With r2SCAN, we obtain for Cu2CdGeTe2S2 in No. 5 (300 K) a frequency at 50% cumulative lattice thermal conductivity of 28 cm^-1 and a frequency at 90% cumulative lattice thermal conductivity of 57 cm^-1.

Calculations on phosphorene/antimonene bilayer with r2SCAN+rVV10 with HSE06 band edges (remark: this method failed a lab check: barrier for holes) yield a valence band offset of antimonene with respect to phosphorene of 0.394 eV.

Calculations on SrPd9Pt3 in No. 12 with r2SCAN yield a formation energy per atom of -0.20 eV atom⁻¹.

Calculations on amorphous Zr76Y24 oxide with r2SCAN (remark: a learned potential made the glass) yield a static relative permittivity of 21.505.

Calculations on natrochalcite-type NaCo2Mo2O10H3 with HSE06 yield a clamped-ion dielectric permittivity ε(∞) of 3.38, a n of 1.84, a linear birefringence of 0.108, an optical reflectivity at photon energies below E_g of 0.087 and an electronic polarizability α_e of 21.4 Å³ per formula unit.

With DD-RSH-CAM, we obtain for S_Sn in 2H-SnS2 (remark: further charges may be stable) a trap level E_t − E_v (+1/0) of 0.45 eV and a trap depth E_c − E_t (+1/0) of 2.24 eV.

Calculations on Pnma BiCuS2(001) covered by Amm2 BaTiO3(100) with r2SCAN+rVV10 with HSE06 band edges yield a conduction band offset of BaTiO3 with respect to BiCuS2 of 2.17 eV.

Calculations on Mn_Zn in Zn4P6N12S in No. 217 with HSE06 yield a trap level E_t − E_v (+1/0) of 0.43 eV and a trap depth E_c − E_t (+1/0) of 5.40 eV.

Calculations on Al on Mg's site in Mg3HgO4 in Cmmm (site 2a at 0 0 0, in equilibrium with the phases into which the crystal would decompose) with r2SCAN with HSE06 band edges yield a formation energy for E_F in the middle of the band gap of 0.03 eV.

With mBEEF, we obtain for WSe3 in No. 11 a density of states within about 0.4 eV of the Fermi energy of 0.352 states/eV per atom.

With r2SCAN, we obtain for Sc4As3Te in No. 65 a product of resistivity and electron mean free path along the least favourable axis of 25.6 ×10⁻¹⁶ Ω m².

Calculations on fcc Al (uniaxial strain ∥ [111]: -3.6%) with PBEsol yield a ρλ figure of merit for basal-plane transport of 4.824 10⁻¹⁶ Ω m² and a ρλ along the c-axis of 5.382 10⁻¹⁶ Ω m².

With r2SCAN, we obtain for a randomly substituted solid solution of Ti0.25Cr0.75Rh3 in No. 221 an enthalpy of mixing of 11.9 meV atom⁻¹, an interaction parameter Ω of 0.254 eV per shared site, a ρ_calc of 10.91 g/cm³ and an excess volume relative to Vegard's law of 0.3 %.

With r2SCAN with HSE06 band edges, we obtain for Zn vacancy in ZnAl10O16 in R3m a zero-phonon line for electron capture in charge state -1 of 3.73 eV, a lattice relaxation energy for electron capture by the -1 charge state of 1.31 eV, a mean energy of the phonons coupled to electron capture by a center of charge -1 of 81 meV, a lower limit of the Huang-Rhys parameter for electron capture at q = -1 of 16.2, a classical barrier for electron capture by multiphonon emission at a center of charge -1 of 1.13 eV and a free-to-bound emission peak (radiative electron capture, initial q = -1) of 2.43 eV.

Calculations on electron carriers in Tl4V2O7 in No. 164 with r2SCAN + spin-orbit coupling yield a S (300 K, doping 1e+18 cm⁻³) of -558 μV/K, a S (300 K, doping 1e+19 cm⁻³) of -360 μV/K, a S (300 K, doping 1e+20 cm⁻³) of -167 μV/K and a S (300 K, doping 1e+21 cm⁻³) of -37 μV/K.

Calculations on SrMg3Zn3 in No. 176 with r2SCAN yield a bare Drude plasma energy of 4.13 eV, a minimum principal-axis bare plasma energy ħω_p,min of 3.99 eV, a lowest plasmon frequency of 11.10 eV, a −ε′/ε″ (633 nm) of 1.0, an opaque-surface solar absorptance α_sol of 24 % and a luminous transmittance of a 10 nm thick film of 22 %.

Calculations on Ba5Mo2N7 in P-1 with r2SCAN yield a conduction-band density-of-states effective mass of 1.9 m0, an electron effective density of states (Nc) at 300 K of 6.6e+19 per cm³, an energy offset of the second conduction band from the first of 0.10 eV, an effective mass of holes of 13 m0, a density of states effective mass of holes of 9.8 m0 and an effective valence band density of states (300 K) of 7.7e+20 per cm³.

Calculations on a neutral Si vacancy in YbPd2Si2 in I4/mmm (25-atom cell) with MS-B86bl yield a density of states within about 0.4 eV of the Fermi energy of 0.495 states/eV per atom.

Calculations on Pnma MgB4(001) deposited on P63mc BeO(10-10) with r2SCAN+rVV10 yield an ideal work of separation of 1.48 J/m^2, a minimum interfacial distance of 2.07 Å and an interfacial dipole shift of 0.305 eV.

With HSE06, we obtain for Li_Sr in SrSeO3 in No. 11 (remark: further charges may be stable) a trap level E_t − E_v (0/-1) of 0.70 eV and a trap depth E_c − E_t (0/-1) of 4.45 eV.

With r2SCAN with HSE06 band edges, we obtain for Pm_Na in KNaLaNbO5 in No. 129 (remark: 4f levels left out) a trap level E_t − E_v (+2/+1) of 4.16 eV, a trap depth E_c − E_t (+2/+1) of 0.91 eV, a trap level E_t − E_v (+1/0) of 4.51 eV and a trap depth E_c − E_t (+1/0) of 0.56 eV.

Calculations on Fe2(C2O4)(HPO4)2·2H2O in No. 2 with r2SCAN+U+rVV10 yield a root-mean-square displacement of iron atoms along a at 298 K of 0.091 Å, a square root of the b-axis mean-square displacement of Fe at 298 K of 0.089 Å, an rms displacement of Fe along c at 298 K of 0.088 Å, a root-mean-square displacement of hydrogen atoms along a at 298 K of 0.169 Å, a square root of the b-axis mean-square displacement of H at 298 K of 0.164 Å and an rms displacement of H along c at 298 K of 0.172 Å.

With r2SCAN, we obtain for BaSr2Au2 in No. 148 a bulk elastic modulus of 29 GPa.

Calculations on SrCuScS3 in No. 63 (300 K) with r2SCAN yield a frequency at 50% cumulative lattice thermal conductivity of 60 cm^-1 and a frequency at 90% cumulative lattice thermal conductivity of 189 cm^-1.